Computed values

According to r2SCAN+U, CeKP$_{4}$O$_{12}$ in P2$_{1}$/c has a volume magnetization μ$_{0M}$ of 0.046 T.
At the r2SCAN level, CoPt2Cu in R-3m shows a volume magnetization μ$_{0M}$ of 0.52 T and a spin polarization at E$_{F}$ of -52 %.
According to r2SCAN+U, FeMg$_{7}$Si$_{4}$O$_{16}$ in P-1 has a volume magnetization μ$_{0M}$ of 0.16 T.
According to r2SCAN+rVV10, potassium cerium magnesium selenide (K$_{3}$Ce$_{3}$MgSe$_{8}$) in R-3m has a volume magnetization μ$_{0M}$ of 0.025 T and a spin polarization at E$_{F}$ of 100 %.
According to r2SCAN, the Fe-Co-Ni compound Fe$_{2}$Co$_{5}$Ni in I4/mmm has a volume magnetization μ$_{0M}$ of 2.02 T and a spin polarization at E$_{F}$ of -53 %.
According to r2SCAN, iron nickel arsenide (Fe$_{2}$Ni$_{8}$As) in C2/m has a volume magnetization μ$_{0M}$ of 1.03 T and a spin polarization at E$_{F}$ of -49 %.
At the r2SCAN level, Ni2VAl in P4/mmm shows a volume magnetization μ$_{0M}$ of 0.54 T and a spin polarization at E$_{F}$ of 37 %.
According to r2SCAN, U$_{2}$CoC$_{2}$H in Immm has a volume magnetization μ$_{0M}$ of 0.37 T and a spin polarization at E$_{F}$ of 67 %.
According to r2SCAN, lanthanum nickel germanide (La$_{2}$Ni$_{9}$Ge) in Cmmm has a volume magnetization μ$_{0M}$ of 0.10 T and a spin polarization at E$_{F}$ of -52 %.
At the r2SCAN level, cesium barium technetium oxide (Cs$_{3}$BaTc$_{2}$O$_{8}$) in P-3m1 shows a volume magnetization μ$_{0M}$ of 0.11 T and a spin polarization at E$_{F}$ of 100 %.
According to r2SCAN+U+rVV10, CrTlBrCl$_{2}$ in P4/mmm has a volume magnetization μ$_{0M}$ of 0.37 T and a spin polarization at E$_{F}$ of 100 %.